DFT results

When RbAlTe2 [I-42d] is calculated with DFT-r2SCAN, the total magnetic moment is 0.00 μB per formula unit.

When InAlS3 [#160] is calculated with DFT-HSE06, the total spin moment is 0.00 μB per formula unit.

We ran DFT-r2SCAN on La6Mg2Ag [C2/m] and found that its net moment per formula unit is 0.00 μB.

We ran DFT-r2SCAN on YFe2B2 [I4/mmm] (remark: the magnetic order is undecided) and found that its net moment is 2.98 μB/formula unit.

We ran r2SCAN+U on Cs4FeCr2F12 [#12] (remark: the magnetic order is undecided) and found that its net magnetic moment is 10.00 μB/formula unit.

When RuMnSe4 [#65] is calculated with DFT (LDA) (remark: another spin order may be lower), the total magnetic moment is 2.65 μB per formula unit.

We ran DFT-HSE06 on FeSn [#65] (remark: another spin order may be lower) and found that its net magnetic moment is 2.56 μB/formula unit.

When ZrMoO4 [#12] is calculated with vdW-DF-cx, the net magnetisation per formula unit is 0.00 μB.

We ran r2SCAN+rVV10 on Be2HCl3 [#63] and found that its net magnetic moment is 0.00 μB/formula unit.

When CsKAgTeBr [#36] is calculated with r2SCAN+rVV10, the net magnetic moment is 0.00 μB/formula unit.

When Cs2HgGeO4 [C2] is calculated with r2SCANh, the magnetic moment is 0.00 μB/formula unit.

We ran DFT-r2SCAN on Ca2(O2)(OH)2 [#166] and found that its total spin moment is 0.00 μB per formula unit.